Formula	Space group	Theory	Result
CsCoHP3O10	C2	r2SCAN+U	a-axis hole effective mass 2.5 m_e; b-axis hole effective mass 2.7 m_e
Ag2ScInO4	P-3m1	DFT (r2SCAN)	hole effective mass in the ab plane 1.0 m_e; hole effective mass along the c axis 1.6 m_e
Ca2PbCuF8	P-1	DFT (r2SCAN)	hole effective mass mh* at 7° from [010] 2.1 m_e; mh* (12° from a*) 3.5 m_e; effective hole mass along a direction tilted 11° from the c axis 4.4 m_e
K2PdBr4F2	C2/m	r2SCAN+rVV10	b-axis hole effective mass 0.68 m_e; hole effective mass along the c axis 0.81 m_e; mh* normal to the bc plane 8.2 m_e